compound; case; functional; Δz of surface Si (positive away from the slab center) [Å]
C54-TiSi₂(010); terminated by Si over Ti; r2SCAN; -0.19